TaBiO4 [I41/a], p-type transport; HSE06 + spin-orbit coupling; highest power factor over relaxation time (300 K) 19 ×10¹⁰ W/(m K² s); highest power factor over relaxation time (600 K) 40 ×10¹⁰ W/(m K² s); highest power factor over relaxation time (900 K) 59 ×10¹⁰ W/(m K² s)
Sn2CuLi2 [I41/amd]; r2SCAN; unscreened plasma energy of free electrons 5.07 eV; least unscreened plasma energy over polarisations 4.65 eV; lowest plasmon 13.47 eV; sunlight absorbed by an opaque piece 43 %; daylight through a 10 nm film 43 %; width of hyperbolic range 0.00 eV
K2MoO9P2 [C2/c]; r2SCAN; highest phonon frequency 1245 cm-1; highest longitudinal phonon frequency at gamma 1245 cm-1; mean phonon frequency 446 cm-1; Debye temperature of the mean phonon frequency 855 K; widest phonon gap 142 cm-1; zero point energy 82.9 meV/atom
Ba2AgAu4Ga3 [P-4m2]; r2SCAN; interband ε2 (3 eV) 5.3; interband ε2 (5 eV) 5.9
In4Ba [C2/m]; r2SCAN; states at the Fermi level per eV per atom of its element (Ba 5d) 0.24; states at the Fermi level per eV per atom of its element (In 5s) 0.048; states at the Fermi level per eV per atom of its element (In 5p) 0.24
CsCrSnF6 [Cm]; r2SCAN+U; net moment 0.33 μB per atom
rhombohedral NaScO2(10-14) covered by tetragonal SrGa4(112); r2SCAN+rVV10; shortest distance across 2.05 Å; interface dipole 1.78 eV
Y4TeS3 [P63/mmc]; r2SCAN; field gradient Vzz (Te) 11.4 ×10²¹ V/m²; field gradient's asymmetry (Te) 0.00